Cs3NpF7 (Cm) by r2SCAN+U → calculated bandgap energy 2.76 eV
CaMgZn (Pnma) by r²SCAN → plasma energy 4.42 eV, rms electron group velocity at EF 5.77 ×10⁵ m/s, figure of merit ρ0λ 15.6 ×10⁻¹⁶ Ω m², minimum plasma frequency 3.82 eV, maximum Drude plasma frequency 5.41 eV, resistivity scaling figure of merit ρλ for the best axis 11.0 ×10⁻¹⁶ Ω m²
NiAuCd2 (R3m) by r²SCAN → cell volume per atom 17.3 A^3/atom
Sr2GeSe4(100)/ScPtSb(110) heterostructure by r2SCAN+rVV10 with HSE06 band edges → ΔEv (Sr2GeSe4 relative to ScPtSb) -2.13 eV, ΔEc (Sr2GeSe4 relative to ScPtSb) -0.27 eV
Ti3AlN(111)/Ba5Ta4O15(0001) junction by r2SCAN+rVV10 → shortest distance across the interface 1.97 angstrom, interface dipole barrier 2.78 eV
monolayer ZrS2 on Cr(100) by r2SCAN+rVV10 with HSE06 band edges (remark: the sheet didn't stay whole; this method failed a lab check: a barrier's change between two contacts, against spectra) → n-type Schottky barrier height 0.762 eV, p-type Schottky barrier height 1.224 eV
Tl2In2SnCl6 (C2/m) by r2SCAN+rVV10 shifted to the HSE06 gap → calculated optical absorption onset relative to Eg 0.47 eV, photon energy hν at the 10 per micron onset of direct absorption 3.28 eV, α_dir(589 nm) 0.00 per μm, ideal solar cell efficiency for a 0.5 μm thick absorber with direct absorption only 3.7 %
Sn2Bi2Te2S3 (Cm) by r²SCAN → formation energy -0.30 eV per atom
KAc2NbO6 (C2/m) by r²SCAN → main component Vzz of the EFG tensor at K 1.76 ×10²¹ V/m², K quadrupolar asymmetry parameter ηQ 0.58, K quadrupolar coupling constant CQ (absolute value) 2.56 MHz, highest zero-field quadrupole resonance frequency of the K nuclei 1.35 MHz, main component Vzz of the EFG tensor at Nb 9.31 ×10²¹ V/m², Nb quadrupolar asymmetry parameter ηQ 0.04
I-42d AgGaSe2(103) on I-42d AgInSe2(103) by HSE06 (remark: not checked against measurements) → ΔEv (AgGaSe2 relative to AgInSe2) -0.01 eV, ΔEc (AgGaSe2 relative to AgInSe2) 0.50 eV
K6MgBr8 (Fm-3m), evaluated at temperature T = 300 K by r2SCAN+rVV10 → 50% thermal conductivity accumulation frequency at 100 nm grain size 43 cm-1, 90% thermal conductivity accumulation frequency at 100 nm grain size 90 cm-1
Ce3PrPm2N6 (C2/m) by r²SCAN (remark: 4f levels left out) → calculated bandgap energy 0.00 eV